DFT results

Co8(IO3)(SO4)7F in Cm
functional: r²SCAN+U
cell volume (96 atoms): 1122 Å³

SrPdAuSiGe in No. 5
functional: DFT (r2SCAN)
cell volume: 198.1 Å³
number of atoms in the cell: 10
volume per atom: 19.81 Å³